First-principles data

We ran r²SCAN on TaPt3 (P63/mmc) and found that its interband part of Im ε(ω) at a photon energy of 0.5 eV is 18, its interband part of Im ε(ω) at a photon energy of 0.75 eV is 21, its interband part of Im ε(ω) at a photon energy of 1 eV is 28, its interband part of Im ε(ω) at a photon energy of 1.25 eV is 29, its interband part of Im ε(ω) at a photon energy of 1.5 eV is 32 and its interband part of Im ε(ω) at a photon energy of 2 eV is 23.

When SrPdSn (P21/c) is calculated with r²SCAN, the interband part of Im ε(ω) at a photon energy of 0.5 eV is 22, the interband part of Im ε(ω) at a photon energy of 0.75 eV is 33, the interband part of Im ε(ω) at a photon energy of 1 eV is 37, the interband part of Im ε(ω) at a photon energy of 1.25 eV is 29, the interband part of Im ε(ω) at a photon energy of 1.5 eV is 22 and the interband part of Im ε(ω) at a photon energy of 2 eV is 16.